DFT results

According to r2SCAN meta-GGA, Ti7Sn3O20 (Cmmm) has an average high-frequency dielectric constant ε_∞ of 5.93.